Simulation summary

When VBO₄ in I4̄, no. 82 is calculated with r2SCAN, the lowest optical phonon frequency is 120 cm^-1 and the Reststrahlen band width (Re ε < 0) within 770–1250 cm⁻¹ is 298 cm^-1.